InS (I4/mcm) by r2SCAN+SOC => unit cell volume (16 atoms) 410.0 Å³
Ag5Zn6Ga (Immm) by r²SCAN => unit cell volume 372.5 Å³, number of atoms in the cell 24
Y18Cu6GeSi5S42 (R3) by r2SCANh => unit cell volume (hexagonal axes, Z = 3) 4344 Å³
Mg(IO3)2 (Pa-3) by r²SCAN => unit cell volume 614.5 Å³, number of atoms in the cell 36
Fe3CoB4 (Pm) by WC => unit cell volume (8 atoms) 62.28 Å³
HfCuIn (P63mc) by optB88-vdW => unit cell volume (6 atoms) 113.1 Å³, volume per atom 18.85 Å³
Sn4SSeTe2 (Pm) by r2SCAN+rVV10 => unit cell volume 232.4 Å³, number of atoms in the cell 8, volume per atom 29.05 Å³
Sn2GeC (Cm) by PET-MAD-S 1.6 (machine-learned potential) => unit cell volume (8 atoms) 155.3 Å³, volume per atom 19.41 Å³
InGa4N4Sb (Cm) by r²SCAN => unit cell volume 295.2 Å³, number of atoms in the cell 20
Lu6TeO12 (R-3) by HSE06 => unit cell volume (hexagonal axes) 736.4 Å³, number of atoms in the cell 57
NaLi2P (Fm-3m) by PBEsol => unit cell volume 239.0 Å³, number of atoms in the cell 16
AuSn2 (Fm-3m) by PBEsol => unit cell volume (12 atoms) 297.8 Å³, volume per atom 24.82 Å³
SnGeSi4O12 (C2) by PBE => unit cell volume 429.9 Å³, number of formula units Z 2
hexagonal gallium nitride by PBE => unit cell volume 47.06 Å³, number of formula units Z 2
zinc blende SiGe by LDA => unit cell volume (8 atoms) 164.7 Å³, volume per atom 20.59 Å³
LuScIn2N4 (R-3m) by PET-OMat-S+D3(BJ) (machine-learned potential) => unit cell volume (hexagonal axes, 24 atoms) 298.2 Å³